Formula; Space group; System; observed; Method; Remark; Result
TlAgSe; Pnma; -; -; r²SCAN + spin-orbit coupling; The undoped crystal's own electrons and holes change the coefficient by 10 μV/K or more up to 10¹⁸ per cm³ at 600 K and up to 10¹⁹ at 900 K, and the second set's often at heavier doping and lower temperature too. Those values, of which some even have their sign reversed, hang on the gap, and on giving electrons and holes the same relaxation time. r2SCAN usually makes a gap too narrow. HSE06 gives these bands a gap of 0.99 eV; "intrinsic electrical conductivity in the a direction divided by the relaxation time at 600 K 0.0059 ×10¹⁸ per Ω m s; intrinsic electrical conductivity in the a direction divided by the relaxation time at 900 K 0.13 ×10¹⁸ per Ω m s; ratio of b-axis electrical conductivity to relaxation time at 600 K without doping 0.0074 ×10¹⁸ per Ω m s; ratio of b-axis electrical conductivity to relaxation time at 900 K without doping 0.18 ×10¹⁸ per Ω m s; undoped conductivity σ along lattice vector c divided by scattering time τ at 600 K 0.0049 ×10¹⁸ per Ω m s; undoped conductivity σ along lattice vector c divided by scattering time τ at 900 K 0.12 ×10¹⁸ per Ω m s"
Ga3Co4Ge; P4/mmm; -; -; DFT-PBEsol; without LO-TO splitting; maximum zone-center phonon frequency (no LO-TO splitting) 246 cm-1
Mn6Ga2C; Fm-3m; -; -; DFT-PBEsol; -; "mass density 7.851 g/cm^3; avg. NN distance r_NN 2.081 Å; a 7.411 Å; average Mn-site bond length (first coordination sphere) 1.926 Å"
C10H11N3O2; P-1; -; -; r²SCAN+rVV10; -; average volume per atom 9.2 Å3/atom
quaternary Heusler SnNiCoMn; F-43m; -; -; DFT-r2SCAN; -; "mass density 8.78 g/cm^3; E_hull (compound itself excluded from the hull) -15 meV/atom; E_coh 4.16 eV atom⁻¹; DOS at E_F 0.21 per eV per atom"
AgScTe2; P2/m; neutral tellurium vacancy defect (Vac(Te)) (site 2 of 2), 32-atom supercell; -; DFT-HSE06; -; "computed largest gap near E_F 1.083 eV; computed energy gap between occupied and unoccupied states 1.083 eV"
NiCuF4; P2_1/c; at a temperature of 600 K; -; r²SCAN+U; -; "κ_lat (a axis) 3.8 W m-1 K-1; lattice contribution to the b-axis thermal conductivity 2.9 W m-1 K-1; lattice thermal conductivity along the c axis 2.7 W m-1 K-1"
YP2O7; Pa-3; -; -; DFT-r2SCAN; -; "V_zz(Y) 1.00 ×10²¹ V/m²; asymmetry parameter η of the Y EFG tensor 0.00; V_zz(P) 5.75 ×10²¹ V/m²; asymmetry parameter η of the P EFG tensor 0.00"
WTiRbO5F(100); Ima2; -; -; DFT-r2SCAN; perhaps lowered by a distortion; surface energy γ 0.71 J/m^2
ReNa5O6; C2/m; -; -; DFT-HSE06; -; "computed E_g (direct) 3.74 eV; computed band-gap energy (incl. SOC) 3.65 eV; computed lowest direct bandgap including spin-orbit interaction 3.65 eV"
CaMgIn; P4/nmm; -; -; DFT-HSE06; -; wavenumber of the lowest-lying optical phonon at the Brillouin zone centre (negative if imaginary) 73.01 cm-1
Cd2SiGeP4; I-4; -; -; SevenNet-0 (machine-learned potential); -; average volume per atom 22.5 Å3/atom
NbO; Pm-3m; -; Debye temperature = 657 K (ordered defect NaCl, calorimetric, extrapolated to 0 K); DFT-r2SCAN; -; "DOS-weighted average phonon frequency ω_av 323 cm-1; equivalent Debye temperature for the first phonon frequency moment 620 K; maximum phonon gap width Δω_max 97 cm-1; phonon zero-point energy E_ZP 60.1 meV/atom; gravimetric heat capacity at constant volume (298 K) 0.367 J/(g K)"
ordered SrTe0.8Se0.2; C2/m; -; -; DFT (LDA); doubtful: it includes the strain energy of another functional's geometry; formation energy -1.82 eV atom⁻¹
Li3HTeO5; P-1; -; -; DFT-HSE06; -; computed bandgap energy 4.66 eV
melt-quenched amorphous ZnSnWOx (Zn:Sn:W = 56:34:10); -; -; -; r²SCAN+rVV10; a learned potential made the glass; "ρ 6.344 g/cm^3; modulus of elasticity 102.873 GPa; ⟨CN_cation⟩ 5.000; mean bond length ⟨d⟩ 2.013 Å; energy of formation from the elements -1.756 eV atom⁻¹"
AuLaCaSi3; Fmmm; -; -; DFT-r2SCAN; -; "ħω_p (intraband, unscreened) 3.03 eV; smallest principal Drude plasma energy ħω_p 2.62 eV; lowest plasmon frequency 13.65 eV; solar energy absorption of an opaque layer 55 %; VLT (10 nm film) 24 %; spectral width of the hyperbolic regime 0.00 eV"
ScB4; P4/mbm; -; -; DFT-r2SCAN; -; "V_zz(Sc) -0.44 ×10²¹ V/m²; asymmetry parameter η of the Sc EFG tensor 0.39; magnitude of the Sc quadrupole coupling constant 2.32 MHz; maximum scandium nuclear quadrupole resonance (NQR) frequency 0.489 MHz"
TiZn2Se2S2; Fmm2; -; -; DFT-HSE06; -; "computed minimum direct energy gap 2.388 eV; hole effective mass (harmonic mean over directions) 0.691 m_0"
1T-NbTe2; -; -; -; r²SCAN+rVV10; -; D(E_F) with spin-orbit interaction 0.59 per eV per atom
NaBa4CuO4(CO3)2; I-42m; -; -; DFT-r2SCAN; -; "Kurtz–Perry effective second-harmonic generation coefficient d_KP 1.99 pm/V; max. d_SHG (all polarizations parallel) 2.72 pm/V; Miller's ratio 0.128 pm/V"
Fm-3m Al(110) on R-3m NaInS2(10-14); -; -; -; r²SCAN+rVV10; -; "minimum distance across the interface d_min 2.32 Å; interfacial dipole 0.800 eV"
Ga2In5; P-1; -; -; DFT-r2SCAN; -; "absorptive part of the interband relative permittivity at 3 eV 7.3; absorptive part of the interband relative permittivity at 5 eV 1.7"
Mg15Y; P-6m2; -; -; DFT-r2SCAN; -; "reflectance at 450 nm 82 %; reflectance at 550 nm 83 %; reflectance at 633 nm 84 %; reflectance at 650 nm 85 %"